When monoclinic NaAgGe2H6 (space group Pm, #6) is calculated with r2SCAN, the conventional cell volume (Z = 1) is 142.9 Å³.
When tetragonal FePtPdCo (space group I-4m2, #119) is calculated with SOGGA, the conventional cell volume (8 atoms) is 103.3 Å³.
We ran PET-OMAD-S (machine-learned potential) on monoclinic Cd2Al8As7PS2 (space group Pm, #6) and found that its conventional cell volume is 457.9 Å³ and its number of atoms in the cell is 20.
We ran r2SCAN+SOC on NbV2C (space group Cmcm) and found that its conventional cell volume is 189.5 Å³, its number of atoms in the cell is 16 and its volume per atom is 11.84 Å³.
We ran PBEsol on orthorhombic PdSn4 (space group Ccce, #68) and found that its conventional cell volume is 471.2 Å³ and its number of atoms in the cell is 20.
We ran MACE-MPA-0 (machine-learned potential) on cubic Sc3AlO (space group Pm-3m, #221) and found that its conventional cell volume (5 atoms) is 84.95 Å³ and its volume per atom is 16.99 Å³.
When triclinic Cu2Ag2Al3 (space group P1, #1) is calculated with LDA, the conventional cell volume (Z = 1) is 98.80 Å³.
When PbGeP2 (space group I-42d) is calculated with r2SCAN, the conventional cell volume is 382.6 Å³ and the number of atoms in the cell is 16.